{"formula": "Pm-3m TbHg(100) on I-42m Cu2ZnSiTe4(001)", "xc": "r²SCAN+rVV10 with HSE06 band edges", "remark": "this method failed a lab check: a barrier's change between two metals on one substrate; 4f levels left out", "electron barrier [eV]": 0.48, "hole barrier [eV]": 0.40}